We ran r²SCAN on In₂O₃ (diindium trioxide) (C2/m) and found that its average distance from the In site to its first coordination shell is 2.160 angstrom.